{"compound": "Y₅S₆", "space_group": "C2/m, #12", "system": "under +2.25% shear between [010] and [001]", "method": "PET-OMat-S (machine-learned potential)", "energy relative to the unstrained cell [meV/atom]": 1.578, "shear stress [GPa]": 0.987}
{"compound": "GaSiP₃", "space_group": "Pnma, #62", "method": "r2SCAN meta-GGA", "interband ε2 (3 eV)": 17, "interband ε2 (5 eV)": 16}